## tetragonal La6InAgZn4 (space group I4/mmm)
HSE12 results
near-Fermi-level density of states (DOS, window half-width ≈ 0.4 eV): 0.749 states/eV per atom

## C10H9ClN2O4 (space group P21)
r2SCAN+rVV10 results
electron band mass: 27.00 m_0